C20H16Br2 [No. 2]; r²SCAN+D3(BJ); unit cell volume: 389.6 Å³; number of atoms in the cell: 38
Sn2Pb2STe2Se [No. 6]; r²SCAN+rVV10; unit-cell volume: 242.8 Å³; number of formula units Z: 1
Pb2AcF7 [I4/mmm]; r²SCAN+rVV10; unit cell volume: 309.2 Å³; number of atoms in the cell: 20; volume per atom: 15.46 Å³
CCl3F3Si [No. 12]; LDA; cell volume (32 atoms): 589.7 Å³
LaCo2Ga5 [No. 71]; SevenNet-l3i5 (machine-learned potential); volume of the conventional unit cell: 273.2 Å³; number of atoms in the cell: 16
Hf2AgTe [No. 129]; r2SCAN; conventional cell volume (8 atoms): 182.2 Å³
alpha-quartz germania [No. 154]; SevenNet-l3i5 (machine-learned potential); conventional cell volume: 129.7 Å³; number of atoms in the cell: 9
MgAl2SnN4 [I-42m]; r2SCAN; cell volume V: 192.5 Å³; number of atoms in the cell: 16
CsK2AsO4 [No. 121]; r2SCAN; cell volume (16 atoms): 323.6 Å³
ScAgBr4 [P2/m]; LDA; volume of the conventional unit cell (6 atoms): 157.2 Å³
WV2 [No. 141]; HSE06; unit cell volume (12 atoms): 166.6 Å³; volume per atom: 13.88 Å³
ordered Si0.25Ge0.75S [No. 8]; vdW-DF3-opt2; volume of the conventional unit cell (16 atoms): 374.5 Å³
MgHg2S3 [No. 9]; MACE-MPA-0 (machine-learned potential); cell volume: 617.8 Å³; number of formula units Z: 4
Ca2TiSe4 [Cmmm]; PBEsol; unit cell volume (14 atoms): 370.4 Å³
Ag3AsSe4 [No. 121]; r2SCAN; unit cell volume (Z = 2): 418.1 Å³
YScGaN3 [No. 107]; MACE-MPA-0 (machine-learned potential); unit-cell volume (12 atoms): 153.2 Å³
MoGeSi [No. 107]; PBE; unit-cell volume (Z = 2): 87.00 Å³
Rb2Cd2SSe2 [No. 12]; PET-OMAD-S (machine-learned potential); unit cell volume (14 atoms): 428.7 Å³
Mg2V3O8 [No. 186]; r²SCAN+U; volume of the conventional unit cell (Z = 2): 274.0 Å³; volume per atom: 10.54 Å³
Bi3InO [No. 221]; TPSS; unit cell volume: 125.3 Å³; number of formula units Z: 1; volume per atom: 25.07 Å³
RaNiSi [No. 12]; r2SCAN; cell volume V: 315.5 Å³; number of atoms in the cell: 12
Ca3LaPb8 [No. 115]; PBE; unit-cell volume: 413.2 Å³; number of formula units Z: 1; volume per atom: 34.43 Å³
MoRh2Al5 [Cm]; r2SCAN; unit cell volume: 231.5 Å³; number of atoms in the cell: 16
V2In [No. 139]; PET-MAD-S 1.6 (machine-learned potential); cell volume (6 atoms): 94.75 Å³